Calculated properties

formula; space group; functional; result
Li4OBr2; I4/mmm, No. 139; LAK; unit cell volume (Z = 2) 215.3 Å³
TiRuSb2O8; Amm2, No. 38; r2SCAN; "volume of the unit cell 302.4 Å³; number of atoms in the cell 24; volume per atom 12.60 Å³"